formula & space group & theory & remark & result \\
\hline
BaP₂RhRu & I4̄m2 & r2SCAN & - & volume of the conventional unit cell 199.4 Å³; number of formula units Z 2; volume per atom 19.94 Å³ \\
AlGaIn₂O₆ & Cm & PBE & - & volume of the conventional unit cell 243.9 Å³; number of formula units Z 2 \\
CuAsN2 & C2 & PBEsol & - & volume of the conventional unit cell (Z = 8) 367.5 Å³; volume per atom 11.49 Å³ \\
In₆Ti₅ & Immm & PET-OMat-S (machine-learned potential) & - & volume of the conventional unit cell 445.7 Å³; number of formula units Z 2 \\
AsPd₆Sr₂ & C2/m & r2SCAN & - & volume of the conventional unit cell (18 atoms) 343.8 Å³ \\
CuMg₅Rh & P4/mmm & LDA & - & volume of the conventional unit cell 125.8 Å³; number of formula units Z 1 \\
barium aluminum tantalate & Fm3̄m & PET-OMAD-S+D3(BJ) (machine-learned potential) & - & volume of the conventional unit cell (Z = 4) 492.4 Å³ \\
HfMoTiZn & P4mm & HSE06 & - & volume of the conventional unit cell (4 atoms) 68.83 Å³; volume per atom 17.21 Å³ \\
HfO₁₀Zr₄ & I4/m & PBE & - & volume of the conventional unit cell 335.7 Å³; number of formula units Z 2 \\
GeSb2Se2Te2 & I-4m2 & PET-OMat-S (machine-learned potential) & - & volume of the conventional unit cell (14 atoms) 418.0 Å³ \\
CsLuS2 & R-3m & HSE06 & - & volume of the conventional unit cell (hexagonal axes, Z = 3) 335.9 Å³ \\
Ca2PbWO6 & C2/m & PBEsol & - & volume of the conventional unit cell 281.6 Å³; number of formula units Z 2 \\
Ca₂NaPb₂Y & P4̄m2 & r2SCAN & - & volume of the conventional unit cell (Z = 1) 206.8 Å³ \\
GeHf₂Nb & P4/mmm & PET-OMAD-S (machine-learned potential) & - & volume of the conventional unit cell (4 atoms) 74.31 Å³ \\
Cs₄F₁₂PdPt & R3̄m & PBE & - & volume of the conventional unit cell (hexagonal axes) 1179 Å³; number of formula units Z 3; volume per atom 21.84 Å³ \\
η-OPd₂Zr₄ & - & PBEsol & - & volume of the conventional unit cell 1900 Å³; number of atoms in the cell 112 \\
AsBiIn₂ & I4̄2d & r2SCAN & - & volume of the conventional unit cell 530.2 Å³; number of atoms in the cell 16 \\
AlBaGaS₃Se & Aem2 & PET-OMAD-S+D3(BJ) (machine-learned potential) & - & volume of the conventional unit cell (Z = 4) 686.6 Å³; volume per atom 24.52 Å³ \\
As₄Cu₃NiSr₂ & C222 & SevenNet-l3i5 (machine-learned potential) & - & volume of the conventional unit cell (20 atoms) 382.3 Å³ \\
Co4BC & Fdd2 & PBEsol & - & volume of the conventional unit cell 430.0 Å³; number of formula units Z 8 \\
InRhZn₂ & I4̄m2 & LDA & - & volume of the conventional unit cell (Z = 2) 117.4 Å³ \\
Cd₂MgTe₃ & P3m1 & PET-OMAD-S (machine-learned potential) & - & volume of the conventional unit cell (6 atoms) 203.6 Å³ \\
GaLi₂ & P6̄2m & rSCAN & - & volume of the conventional unit cell (Z = 3) 145.3 Å³ \\
B2 caesium iodide & - & r2SCAN & - & volume of the conventional unit cell 98.21 Å³; number of formula units Z 1 \\
Ba₂Ge₂RhRu & P4̄m2 & r2SCAN & doubtful: it relaxed to a cell whose proportions differ from the given one's by over 8% & volume of the conventional unit cell (6 atoms) 176.0 Å³ \\
Au5Al & R32 & PET-OMat-S (machine-learned potential) & - & volume of the conventional unit cell (hexagonal axes) 314.2 Å³; number of formula units Z 3 \\
Cu₆Sn & R3̄m & GFN1-xTB (tight binding) & - & volume of the conventional unit cell (hexagonal axes) 295.4 Å³; number of atoms in the cell 21 \\
AsGaRh₅ & P4/mmm & PBEsol & - & volume of the conventional unit cell 101.6 Å³; number of formula units Z 1 \\
CrOCl & Pmmn & LDA & - & volume of the conventional unit cell (6 atoms) 87.78 Å³ \\
Bi₂LiPZn₄ & P4/mmm & WC & - & volume of the conventional unit cell 209.8 Å³; number of formula units Z 1 \\
Ag₂CdCl₆Ge & R3 & PBEsol & - & volume of the conventional unit cell (hexagonal axes, Z = 3) 700.9 Å³; volume per atom 23.36 Å³ \\
C3H6WN2O6 & P21/m & r²SCAN+rVV10 & - & volume of the conventional unit cell 369.6 Å³; number of formula units Z 2 \\